According to PBEsol+DMFT, MoPt3 (Pmmm, no. 47) has a γ of 7.592 mJ/(mol K²).
At the r2SCAN+U level, CaMn2F6 (P42/mnm) shows a phonon entropy at 50 K of 18.9 J/(mol K), a phonon entropy at 100 K of 67.5 J/(mol K), a phonon entropy at 200 K of 163.8 J/(mol K), a phonon entropy at 298 K of 237.6 J/(mol K), a phonon entropy at 600 K of 384.3 J/(mol K) and a phonon entropy at 1000 K of 495.9 J/(mol K).
At the r2SCAN+rVV10 level, Sr2SnAs2 (P4/mbm, no. 127) shows an E_above_hull of 133 meV atom⁻¹, an E_coh of 3.64 eV per atom, a N(EF) of 0.43 per eV per atom, an unrenormalised electronic heat capacity coefficient of 5.10 mJ/(mol K²), a ρ of 5.37 g cm⁻³ and an energy of formation including the spin-orbit interaction of -0.947 eV per atom.
At the r2SCAN+rVV10 level, amorphous AlLaScOx (Al:La:Sc = 62:31:7) (remark: a learned potential made the glass) shows a phonon contribution to the entropy at 300 K of 2.13 k_B per atom and a vibrational zero-point energy of 76.8 meV atom⁻¹.